Calculated properties

CrGd₂BaO₅ (Immm) by r²SCAN+U → magnetic moment 11.92 μB per formula unit
CsBaAsS4 (Pnma) by r²SCAN → magnetic moment 0.00 μB per formula unit
VNbO₄ (Cmmm) by GGA-PBEsol (remark: not the ground state) → magnetic moment 0.00 μB per formula unit
GaNi₄Pr (Cmmm) by r²SCAN (remark: 4f moments left out) → magnetic moment 0.00 μB per formula unit